Calculated properties

PBEsol run on Ni7Si (P-6m2) finished: volume of the unit cell = 83.05 Å³, number of formula units Z = 1
HSE06 run on baddeleyite-type NbON finished: volume of the unit cell (Z = 4) = 126.7 Å³
r2SCAN run on Si₁₅C₁₇ (I4̄3m) finished: volume of the unit cell = 641.9 Å³, number of formula units Z = 2
r2SCAN+rVV10 run on Au₂MoS₄ (Pm) finished: volume of the unit cell (Z = 2) = 297.4 Å³
r2SCAN run on Cs₂TeO₄ (Pnma) finished: volume of the unit cell (28 atoms) = 668.9 Å³, volume per atom = 23.89 Å³
PET-OMat-S (machine-learned potential) run on Ti2CCd (P63/mmc) finished: volume of the unit cell (8 atoms) = 121.7 Å³
r2SCANh run on ScWO4 (P-1) finished: volume of the unit cell = 136.8 Å³, number of atoms in the cell = 12
r2SCAN run on MgGaVS₃Se (Cm) finished: volume of the unit cell = 655.6 Å³, number of formula units Z = 4